Simulation summary

Compound  Symmetry  measured  Theory  Result
cubic ThRh3B  Pm-3m  -  r²SCAN  density 11.92 g/cm³; energy above competing phases -30 meV/atom; cohesive energy 6.62 eV/atom; states at Fermi level 0.08 per eV per atom
Na4Ni5O10  C2/m  -  r2SCAN+U  density 4.71 g/cm³; energy above competing phases 22 meV/atom
monoclinic S3O4Cl6  C2  -  r2SCAN+D4  density 2.00 g/cm³; energy above competing phases 186 meV/atom
monoclinic BaZnSb2  P21/m  BaZnSb2 (SrZnBi2 type, I4/mmm): density 6.12 g/cm³ (single crystal, X-ray density, X-ray diffraction)  r2SCAN+rVV10  density 6.18 g/cm³; energy above competing phases -3 meV/atom; cohesive energy 3.13 eV/atom; states at Fermi level 0.07 per eV per atom
rhombohedral Li2AgGe  R-3m  -  r²SCAN  density 5.31 g/cm³; energy above competing phases -34 meV/atom; cohesive energy 2.80 eV/atom; states at Fermi level 0.14 per eV per atom
orthorhombic ScNiB  Pnma  -  r²SCAN  density 5.28 g/cm³; energy above competing phases 146 meV/atom; cohesive energy 5.51 eV/atom; states at Fermi level 0.54 per eV per atom
TiMoCu  P4/nmm  -  r²SCAN  density 7.93 g/cm³; energy above competing phases -29 meV/atom; cohesive energy 4.90 eV/atom; states at Fermi level 0.50 per eV per atom
triclinic MnVO3  P-1  -  r2SCAN+rVV10  density 4.98 g/cm³; energy above competing phases -4 meV/atom; cohesive energy 5.84 eV/atom
monoclinic LiCuFeF6  C2  -  r2SCAN+U  density 4.19 g/cm³; energy above competing phases 13 meV/atom
tetragonal LaMnGa3  I4mm  -  r²SCAN  density 6.59 g/cm³; energy above competing phases 98 meV/atom; cohesive energy 3.62 eV/atom; states at Fermi level 0.41 per eV per atom
hexagonal PaPtP  P-6m2  -  PBEsol  density 13.71 g/cm³; states at Fermi level 0.43 per eV per atom
cubic LiMgPdGe  F-43m  -  PBE  density 5.67 g/cm³; energy above competing phases -18 meV/atom; cohesive energy 3.17 eV/atom; states at Fermi level 0.30 per eV per atom